formula & space group & theory & result \\
\hline
Pb2TeO5 & C2/c, no. 15 & HSE06 hybrid DFT & unit cell volume (Z = 4) 478.4 Å³ \\
CoNi4Al8 & R-3m, no. 166 & r2SCAN meta-GGA & unit cell volume (hexagonal axes, 39 atoms) 540.1 Å³; volume per atom 13.85 Å³ \\
CdAu2O4 & I4_1/a, no. 88 & r²SCAN+rVV10 & unit cell volume (Z = 4) 350.3 Å³ \\
rock salt CdS & - & GGA-PBE & unit cell volume 166.6 Å³; number of atoms in the cell 8; volume per atom 20.83 Å³ \\
HfNb2GeO8 & Cm, no. 8 & SevenNet-0 (machine-learned potential) & unit cell volume (24 atoms) 360.7 Å³ \\
CTe2 & Pnma, no. 62 & PET-OMat-S+D3(BJ) (machine-learned potential) & unit cell volume (12 atoms) 382.0 Å³ \\
Nb3Cr3Ge2 & R32, no. 155 & MS-B86bl & unit cell volume (hexagonal axes) 345.4 Å³; number of atoms in the cell 24 \\
ZnAsTe & Pmn2_1, no. 31 & r2SCAN meta-GGA & unit cell volume (Z = 2) 143.1 Å³ \\